| Formula | Symmetry | System | Functional | Remark | Formation energy from the elements [eV/atom] |
|---|---|---|---|---|---|
| MgGeZn₂O₄ | Pmm2 | - | r2SCAN | - | -1.71 |
| AuCuHgSiS₄ | I4̄ | - | r2SCAN | - | -0.38 |
| Zr₄CuIn₃ | P4/mmm | - | r2SCAN+SOC | - | -0.36 |
| ZrNb2C3 | Immm | - | r2SCAN | - | -0.77 |
| Lu₁₆Zr₁₅HO₅₂(BO₃) | Pm | - | r2SCAN | - | -3.58 |
| Cr₈ZnAl₃ | P4/mmm | - | r2SCAN | - | -0.10 |
| scandium(III) telluride (Sc₂Te₃) | P2₁/m | - | r2SCAN+rVV10 | - | -1.43 |
| Ti₂TaGe₂ | P4/mbm | - | r2SCAN | - | -0.65 |
| CuScO | P4/nmm | - | r2SCAN | - | -1.93 |
| K₆Au₂HgO | C2/m | - | r2SCAN | - | -0.52 |
| Sr₂Ir₃Sb | R3̄m | - | r2SCAN | - | -0.44 |
| BaCaAuAs | F-43m | - | SCAN | - | -1.06 |
| C10H10O6 | C2/c | - | r2SCAN+rVV10 | - | -0.48 |
| Ca₂P₂S₆ | R3̄ | - | r2SCAN+rVV10 | - | -1.19 |
| Fe6Ge2N | P4/mmm | - | r2SCAN | - | -0.01 |
| cubic Laves phase LuFe₂ | - | - | MS2 | - | -0.06 |
| AlSbGa₂Se₄Te₂ | R3m | 1/1 superlattice | vdW-DF-cx | doubtful: it includes the strain energy of another functional's geometry | -0.40 |
| BaRhPd₂Ga₄ | R3̄m | - | GAM | doubtful: it includes the strain energy of another functional's geometry | -0.62 |
| RbPt2S3 | R-3m | - | r2SCAN | - | -0.83 |
| Ti₅NbC₃ | C2/m | - | PBEsol | - | -0.67 |
| CoPdSi₂ | P4mm | - | PBEsol | - | -0.52 |
| C₁₅H₁₁BrO₂S | P1̄ | - | r2SCAN+rVV10 | - | -0.07 |
| Fe₅Pd | Cmmm | - | r2SCAN | - | -0.02 |
| RhTaO₄ | P2/c | - | r2SCAN | - | -2.16 |
| Sc₂CoNi | P4/mmm | - | r2SCAN | - | -0.40 |
| Sn₄O₅ | I4/m | - | MACE-MPA-0 (machine-learned potential) | - | -1.19 |
| CrPt | P4/mmm | - | optB86b-vdW | - | -0.13 |
| Tl₃UTe₄ | P2/c | - | r2SCAN+rVV10 | - | -0.56 |
| InAl₃AsSb₃ | R3m | - | HSE06 | - | -0.32 |
| RuCuCo | Pmm2 | - | PBEsol | - | 0.22 |
| Mg₃AuZn₂ | P4/mmm | - | vdW-DF3-opt2 | doubtful: it includes the strain energy of another functional's geometry | -0.27 |
| La₂Mg₄IrAu | Amm2 | - | r2SCAN | - | -0.53 |